compound	space group	system	method	result
PrHBr<sub>2</sub>	R3m	-	r2SCAN+rVV10	V/N 25 Å3/atom
CaB<sub>6</sub>O<sub>10</sub> (calcium hexaborate)	P2<sub>1</sub>/c	neutral Va<sub>O</sub>, site 4e at 0.37 0.64 0.4, O-rich	DFT (r2SCAN)	unrelaxed formation energy E<sub>f</sub> 7.02 eV; change in total magnetic moment 0.0 Bohr magnetons
CaC<sub>6</sub>	Cmmm	-	DFT (r2SCAN)	D<sub>calc</sub> 2.71 g/cc; decomposition energy (negative if stable) 94 meV atom⁻¹; cohesive energy 6.83 eV atom⁻¹; Fermi-level density of states 0.08 per eV per atom
YIrSi	P4/nmm	-	DFT (r2SCAN)	Ir–Si nearest-neighbor distance 2.45 Å; Y–Si nearest-neighbor distance 3.00 Å